Compound & Space group & Functional & Atomic volume [Å^3/atom] \\
\hline
Nd3AsSe3 & I4132 & r2SCAN+rVV10 & 30.6 \\
V5Se2S2 & C2/m & DFT (PBEsol) & 14.4 \\